r2SCAN+U gives Li3Mg2Cr3O8 (F222) a volume per atom of 9 Å3/atom.